Computed values

- CuAlS1.5Te0.5 in I-42d, random mixed crystal: HSE06 calculated E_g (with SOC) 2.32 eV